First-principles data

- B1 CTh: r2SCAN elastic shear modulus 78.1 GPa, elastic modulus 198 GPa, ν 0.26, ρ<sub>calc</sub> 10.5 g/cm³, bulk modulus B 139 GPa, elastic anisotropy index Aᵁ 0.06; vs measured: density 10.67 g/cm³ (cubic, theoretical), bulk modulus 125 GPa
- Y2Pd3 (Immm): r2SCAN elastic shear modulus 29.2 GPa, elastic modulus 80.2 GPa, ν 0.37, ρ<sub>calc</sub> 8.01 g/cm³, bulk modulus B 105 GPa, elastic anisotropy index Aᵁ 0.70